DFT results

Calculations on monoclinic C14H16CdN2O6S (space group C2/c, monoclinic) with r2SCAN+rVV10 yield a closest H–O contact distance of 0.98 Å, a closest H–C contact distance of 1.08 Å, a closest N–C contact distance of 1.33 Å, a nearest-neighbour spacing d(C–C) of 1.36 Å, a closest O–S contact distance of 1.48 Å and a closest Cd–O contact distance of 2.30 Å.

With r2SCAN+rVV10, we obtain for monoclinic Cs4GeTe6 (space group P2_1/c, monoclinic) a closest Ge–Te contact distance of 2.56 Å, a nearest-neighbour spacing d(Te–Te) of 2.76 Å and a closest Cs–Te contact distance of 3.78 Å.

Calculations on orthorhombic CdZr2TeO8 (space group Cmmm, orthorhombic) with r²SCAN yield a closest Te–O contact distance of 1.92 Å, a closest Zr–O contact distance of 2.03 Å and a closest Cd–O contact distance of 2.16 Å.

Calculations on lithiophorite (LiMn3Al2O6(OH)6) with r2SCAN+U+rVV10 yield a closest O–H contact distance of 0.97 Å, a closest Al–O contact distance of 1.88 Å, a closest Mn–O contact distance of 1.88 Å and a closest Li–O contact distance of 2.06 Å.

Calculations on rock-salt CdS (space group Fm-3m) with r²SCAN yield a closest Cd–S contact distance of 2.73 Å.

With r2SCAN+rVV10, we obtain for ZrSeSBr2 (space group P-1) a closest Se–S contact distance of 2.20 Å, a closest Zr–S contact distance of 2.58 Å and a closest Zr–Br contact distance of 2.71 Å.

With r²SCAN, we obtain for orthorhombic LaZrCo10 (space group Pmmm, orthorhombic) a nearest-neighbour spacing d(Co–Co) of 2.36 Å, a closest Zr–Co contact distance of 2.70 Å and a closest La–Co contact distance of 2.93 Å.

With r²SCAN, we obtain for cubic K2FeIO6 (space group Fm-3m, cubic) a closest I–O contact distance of 1.89 Å, a closest Fe–O contact distance of 2.03 Å and a closest K–O contact distance of 2.77 Å.

With r2SCAN+rVV10, we obtain for monoclinic Cs3Ce2SnS6 (space group C2/m, monoclinic) a closest Ce–S contact distance of 2.80 Å, a closest Sn–S contact distance of 2.92 Å and a closest Cs–S contact distance of 3.43 Å.

With r²SCAN, we obtain for CsLaO2 (space group R-3m) a closest La–O contact distance of 2.47 Å and a closest Cs–O contact distance of 3.15 Å.

Calculations on monoclinic Sb4As3Se (space group Pm, monoclinic) with r2SCAN+rVV10 yield a closest Sb–As contact distance of 2.70 Å and a closest Sb–Se contact distance of 2.75 Å.

Calculations on Ba2Ag6ZnGa (space group R-3m) with r²SCAN yield a closest Ag–Ga contact distance of 2.55 Å, a closest Ag–Zn contact distance of 2.62 Å and a closest Ba–Ag contact distance of 3.49 Å.